DFT results

Crystal; Symmetry; Theory; Unit cell volume (28 atoms) [Å³]; Volume per atom [Å³]
orthorhombic SrHgSiSe4; No. 40; r2SCAN+rVV10; 761.3; 27.19